DFT results

LaPdP in #194
functional: r2SCAN meta-GGA
pressure shift rate of the highest-frequency vibrational mode: 5.7 cm-1/GPa
−∂ln ν/∂ln V for the topmost phonon mode: 2.26
minimum mode Grüneisen parameter for frequencies at or above 50 cm-1: -1.3
K_0: 107 GPa

ordered Sr₀.₅Ca₀.₅MgSi in #164
functional: r2SCAN meta-GGA
B_0: 45 GPa

GeSn11 in P31m, +4.5% shear strain between [0001] and [1-100]
functional: GGA-PBEsol
density of electronic states g(E) within roughly 0.4 eV on either side of the Fermi level: 0.105 states/eV per atom
strain energy: 3.913 meV atom⁻¹
shear stress σ_s: 0.828 GPa

Y₂CoIrGa₄ in #38
functional: r2SCAN meta-GGA
Y 4d projected DOS at the Fermi level (states/eV per Y atom): 0.77
Co 3d projected DOS at the Fermi level (states/eV per Co atom): 1.43
Ir 5d projected DOS at the Fermi level (states/eV per Ir atom): 0.47
Ga 4s projected DOS at the Fermi level (states/eV per Ga atom): 0.042
Ga 4p projected DOS at the Fermi level (states/eV per Ga atom): 0.38

Ag₅Cu₃ in #123, ε_[110] = +0.75%, uniaxial
functional: PET-OMat-S (machine-learned potential)
wavenumber of the lowest-lying optical phonon at the Brillouin zone centre (negative if imaginary): 46.54 cm⁻¹

AsSe₂ in #12, hole-type charge carriers
functional: HSE06 + SOC
Seebeck coefficient α for a doping density of 1e+18/cm³ at 600 K: 560 μV/K
Seebeck coefficient α for a doping density of 1e+19/cm³ at 600 K: 362 μV/K
Seebeck coefficient α for a doping density of 1e+20/cm³ at 600 K: 172 μV/K
Seebeck coefficient α for a doping density of 1e+21/cm³ at 600 K: 70 μV/K

Ni₂Si₀.₅Ge₀.₅O₄ in #227, random substitutional alloy
functional: r²SCAN+U
cell volume per atom: 9.7 Å3/atom

CoGaAl in #74
functional: r2SCAN meta-GGA
heat of formation: -0.31 eV per atom

NaYSn₂Cl₈ in #10
functional: HSE06 hybrid DFT
theoretical energy band gap: 3.95 eV

ganomalite (Ca₅Pb₉MnSi₉O₃₃)
functional: HSE06 hybrid DFT
theoretical energy band gap: 3.51 eV

GePbC₂ in #156
functional: rev-vdW-DF2
density of electronic states g(E) within roughly 0.4 eV on either side of the Fermi level: 0.129 states/eV per atom

MnPd₂Zn in #47
functional: r2SCAN meta-GGA
largest spin magnetic moment in an atom-centered sphere: 4.11 Bohr magnetons